Calculated properties

| Formula | Symmetry | Case | Method | Remark | Midgap formation energy [eV] |
|---|---|---|---|---|---|
| Mg2Si2AsP3 | C2, no. 5 | oxygen substituting for phosphorus (OP), site 2b at 0 0.72 0.5, in the growth that favours it most | r²SCAN with HSE06 band edges | - | 2.06 |
| SbAsSe3 | Pnma | F on Se's site, site 4c at 0.17 0.25 0.97, in the growth that favours it most | r²SCAN+rVV10 with HSE06 band edges | - | 0.53 |
| ZnAlON | Pmc21 | Zn vacancy, in equilibrium with the phases into which the crystal would decompose | r²SCAN with HSE06 band edges | - | 3.92 |
| RuAsSe | P2_1, no. 4 | phosphorus substituting for selenium (PSe), site 2a at 0.16 0.37 0.57, in the growth that favours it most | r²SCAN with HSE06 band edges | - | 0.38 |
| Cu2CdGeTe2Se2 | C2 | Cu vacancy, in the growth that favours it most | r²SCAN+rVV10 with HSE06 band edges | - | 0.07 |
| monazite-type BiPO4 | P2_1/c, no. 14 | lead substituting for bismuth (PbBi), in the growth that favours it most | r²SCAN with HSE06 band edges | further charges may be stable | -0.16 |
| Ra2B5O9I | Pnn2, no. 34 | potassium substituting for radium (KRa), site 4c at 0.22 0.55 0.15, in the growth that favours it most | r²SCAN with HSE06 band edges | further charges may be stable | 0.67 |
| P2Te2O9 | Cc | interstitial O, in the growth that favours it most | r²SCAN with HSE06 band edges | - | 2.25 |
| TaI2Cl3 | P-1, no. 2 | tungsten substituting for tantalum (WTa), in equilibrium with the phases into which the crystal would decompose | r²SCAN+rVV10 with HSE06 band edges | - | 1.50 |
| Sr4Se3S | R-3m, no. 166 | chromium substituting for strontium (CrSr), site 6c at 0 0 0.13, in the growth that favours it most | r²SCAN+rVV10 with HSE06 band edges | - | 1.48 |
| layered perovskite La2Ti2O7 | P2_1, no. 4 | oxygen-site vacancy (VO), site 2a at 0.4 0.76 0.06, in the growth that favours it most | r²SCAN with HSE06 band edges | further charges may be stable | -1.48 |
| SnGeS3 | P2_1/c, no. 14 | iron substituting for germanium (FeGe), in the growth that favours it most | r²SCAN+rVV10 with HSE06 band edges | further charges may be stable | 0.28 |
| Al2BiSb | I-42d, no. 122 | native antimony interstitial (Sb(i)), in the growth that favours it most | r²SCAN+rVV10 with HSE06 band edges | further charges may be stable | 3.32 |
| SrSeO4 | P21/c | interstitial Li, in equilibrium with the phases into which the crystal would decompose | r²SCAN with HSE06 band edges | further charges may be stable | 0.16 |
| M-LiTa3O8 | - | native lithium interstitial (Li(i)), in the growth that favours it most | r²SCAN with HSE06 band edges | further charges may be stable | -0.84 |
| orpiment (As2S3) | - | fluorine substituting for sulfur (FS), site 4e at 0.06 0.71 0.12, in the growth that favours it most | r²SCAN+rVV10 with HSE06 band edges | - | 1.19 |
| BaSrAg2Te2F2 | P4mm, no. 99 | strontium antisite on the barium site (SrBa), in the growth that favours it most | r²SCAN with HSE06 band edges | Its formation energy is below zero at every Fermi level, so either the crystal takes up this defect in bulk, or a competing phase that would limit it isn't listed | -0.17 |
| GaAl7N8 | Cm, no. 8 | aluminum antisite on the gallium site (AlGa), in the growth that favours it most | r²SCAN with HSE06 band edges | - | -0.10 |
| ZrF4 | P2_1/c, no. 14 | oxygen substituting for fluorine (OF), site 4e at 0.01 0.04 0.71, in the growth that favours it most | r²SCAN with HSE06 band edges | - | 1.42 |
| BaSr2O3 | Immm, no. 71 | lithium substituting for strontium (LiSr), in the growth that favours it most | r²SCAN with HSE06 band edges | further charges may be stable | 0.28 |
| AgSnO(AsO4) | C2/c | As on Sn's site, in equilibrium with the phases into which the crystal would decompose | r²SCAN with HSE06 band edges | further charges may be stable | 0.74 |
| Sr2DyNbO6 | P21/c | F on O's site, site 4e at 0.18 0.02 0.27, in the growth that favours it most | r²SCAN with HSE06 band edges | further charges may be stable | -0.87 |
| CsTmZnSe3 | Cmcm, no. 63 | fluorine substituting for selenium (FSe), site 8f at 0 0.38 0.56, in the growth that favours it most | r²SCAN+rVV10 with HSE06 band edges | - | 1.30 |
| Cu3VTe3S | R3m, no. 160 | copper-site vacancy (v(Cu)), in the growth that favours it most | r²SCAN with HSE06 band edges | - | 0.59 |